- monoclinic Sr7W4O19 (C2/m, #12), hole carriers: r2SCAN + SOC (remark: The holes are so heavy that they may hop rather than move in bands, which the calculation assumes) S at carrier concentration 1e+18 cm⁻³ and T = 600 K 830 uV/K, S at carrier concentration 1e+19 cm⁻³ and T = 600 K 632 uV/K, S at carrier concentration 1e+20 cm⁻³ and T = 600 K 434 uV/K, S at carrier concentration 1e+21 cm⁻³ and T = 600 K 235 uV/K
- monoclinic Ni5Pt3Pd6Al2 (C2, #5): GAM (remark: doubtful: it includes the strain energy of another functional's geometry) E_f -0.21 eV/atom
- monoclinic Ca3Y2TaN6 (C2/m, #12): DFT (r2SCAN) net spin moment with SOC 0.39 μB per formula unit
- a-Ni–W–B–P (40 at.% Ni, 30 at.% W, 20 at.% B and 10 at.% P): DFT (r2SCAN) (remark: a learned potential made the glass) ρKG(300 K) 184 micro-ohm cm
- orthorhombic SrAuZn (Pnma, #62): DFT (r2SCAN) lightness (L*) 79, CIELAB a* -1, CIE b* -7, chroma in the CIE L*a*b* colour space 7
- monoclinic C6H8Cl3NO (P21/c, #14): r2SCAN+rVV10 average partial charge on carbon by Bader partitioning 0.09 e, average partial charge on hydrogen by Bader partitioning 0.39 e, average partial charge on oxygen by Bader partitioning -1.24 e, average partial charge on nitrogen by Bader partitioning -1.22 e, average partial charge on chlorine by Bader partitioning -0.40 e
- monoclinic Sr2YAg5S6 (C2/m, #12), antisite silver on the strontium sublattice, in the growth environment that most promotes this defect: r2SCAN with HSE06 band edges (remark: further charges may be stable) defect formation energy at mid-gap 0.33 eV
- monoclinic FeNi (C2/m, #12): DFT (r2SCAN) volume dependence of the magnetic moment, ∂ln m/∂ln V 0.50, bulk modulus 190 GPa
- orthorhombic Cu2SiS3 (Cmc21, #36), hydrogen interstitial defect, in the growth environment that most promotes this defect: r2SCAN with HSE06 band edges formation energy in the +1 charge state with the Fermi level at the valence band maximum 0.93 eV, formation energy in the -1 charge state with the Fermi level at the valence band maximum 2.78 eV
- tetragonal Ca2Ni3AlAs4 (P-4m2, #115): DFT (r2SCAN) average atomic basin volume of calcium from Bader analysis 13.2 Å^3, average atomic basin volume of nickel from Bader analysis 14.4 Å^3, average atomic basin volume of aluminum from Bader analysis 7.5 Å^3, average atomic basin volume of arsenic from Bader analysis 22.9 Å^3
- non-crystalline Sn0.65Ga0.35O1.825: r2SCAN+rVV10 (remark: a learned potential made the glass; this method failed its lab check; its conductivities tend to be low) Allen–Feldman κ at 600 K 0.962 W m⁻¹ K⁻¹
- MoSi2-type Zr2Pd (I4/mmm): DFT (r2SCAN) Zr–Pd nearest-neighbor distance 2.90 angstrom
- tetragonal ScNbAl2 (P4/mmm, #123): DFT (r2SCAN) (remark: metallic, and in good metals electrons carry most of the heat) K/μ 1.92, longitudinal sound velocity vL 6.52 km/s, transverse elastic wave velocity vt 3.61 km/s, average acoustic velocity 4.03 km/s, Debye temperature θD 460 K, minimum lattice thermal conductivity 1.1 W m⁻¹ K⁻¹
- Hf7TiO16 (P1), Dy on Hf's site, site 1a at 0.97 0.99 0.49: r2SCAN with HSE06 band edges number of unpaired electrons outside 4f shells in charge state +1 0.00, number of unpaired electrons outside 4f shells in charge state 0 1, number of unpaired electrons outside 4f shells in charge state -1 0.00
- monoclinic Bi4As2TeSe3 (Cm, #8): hybrid DFT (HSE06) (remark: doubtful: it includes the strain energy of another functional's geometry) E_f -0.21 eV/atom
- half-Heusler MgPdSb (F-43m, #216): DFT (r2SCAN) pressure coefficient of the highest-frequency mode 5.1 cm-1/GPa, γi of the highest-frequency mode 2.07, γ_min for phonon modes with ω ≥ 50 cm-1 2.07, B 90 GPa
- tetragonal TiNb2Cd (P42/mmc, #131): hybrid DFT (HSE06) average DOS within approximately ±0.4 eV of the Fermi level 0.909 states/eV per atom
- FeNiPd14 (Amm2): r2SCAN + SOC orbital moment μL of Ni for b-axis magnetisation 0.074 μB, orbital moment of Ni for c-axis magnetisation 0.064 μB
- NbCoRu2 (P4/mmm): hybrid DFT (HSE06) calculated E_gap 0.00 eV
- monoclinic C4H4CoN2O6V2 (C2/c, #15): r2SCAN+rVV10 K/μ 1.91, longitudinal sound velocity vL 5.77 km/s, transverse elastic wave velocity vt 3.21 km/s, average acoustic velocity 3.57 km/s, Debye temperature θD 483 K, minimum lattice thermal conductivity 1.4 W m⁻¹ K⁻¹
- maricite-type AgMgVO4, missing oxygen atom, Wyckoff 4c, x = 0.38, y = 0.25, z = 0.71: r2SCAN with HSE06 band edges (remark: further charges may be stable) zero-phonon line for hole capture in charge state 0 2.00 eV, lattice reorganization energy λ (h⁺ capture, initial q = 0) 0.87 eV, average phonon energy for hole capture in charge state 0 37 meV, classical nonradiative hole-trapping barrier (defect charge 0 before capture) 0.36 eV, emission peak energy for radiative hole capture in charge state 0 1.13 eV, photoluminescence linewidth at 300 K for recombination of a valence-band hole with the defect in charge state 0 0.54 eV
- (110)-oriented monoclinic Cd2Sb3Br surface (C2/c, #15): r2SCAN+rVV10 surface semilocal EA 3.92 eV, depth of the valence band maximum below the vacuum level in semilocal DFT 4.99 eV
- rhombohedral CaAl2P2 (R-3m, #166): DFT-PBEsol V/N 21.0 Å³ per atom
- zinc telluride, diffusion of zinc-site aluminum via zinc vacancies, q=-1: DFT (r2SCAN) three-dimensional migration energy 1.51 eV, highest transition state energy for dopant hopping 1.51 eV
- orthorhombic La6Sn2Si (Amm2, #38), tin-119 Mössbauer spectra: DFT (r2SCAN) δIS (Sn, rel. to CaSnO3 or SnO2) 1.87 mm/s, quadrupole splitting ΔEQ of Sn -0.33 mm/s, zz component of the Sn electric-field-gradient tensor in its principal axis system 3.50 ×10²¹ V/m², tin electric field gradient (EFG) asymmetry parameter 0.97
- Cd4TeSe3 (I-42m): r2SCAN+rVV10 E_f -0.67 eV/atom
- monoclinic AlPON2 (Cc, #9): DFT (r2SCAN) V/N 12.2 Å³ per atom
- monoclinic Sr2PaScBi4 (P2/m, #10): r2SCAN+rVV10 E_above_hull 19 meV per atom, E_coh 3.98 eV/atom, theoretical density 7.94 g cm⁻³, DFT+SOC formation energy -0.843 eV/atom
- Mg2ZnSeS2 (Cmc21), S vacancy, in the growth that favours it most: r2SCAN with HSE06 band edges defect formation energy at mid-gap 2.32 eV
- Sc4NiPd2Zn (R-3m): DFT (r2SCAN) plasma frequency 5.09 eV, √⟨v_F²⟩ 4.84 ×10⁵ m/s, bulk resistivity × electron mean free path 9.71 ×10⁻¹⁶ Ω m², min. plasma freq. 4.90 eV, ωp,max 5.18 eV, resistivity scaling figure of merit ρλ for the best axis 9.33 ×10⁻¹⁶ Ω m²
- aluminium nitride, zinc dopant on an aluminum site paired with a lithium dopant on an aluminum site: hybrid DFT (HSE06) transition level ε(+/0) measured from the VBM 0.32 eV, transition level ε(+/0) measured down from the CBM 5.28 eV, transition level ε(0/-) measured from the VBM 0.92 eV, transition level ε(0/-) measured down from the CBM 4.68 eV, transition level ε(-/2-) measured from the VBM 1.66 eV, transition level ε(-/2-) measured down from the CBM 3.94 eV
- Ca2Au9Sn (R-3m): DFT (r2SCAN) calculated E_gap 0.00 eV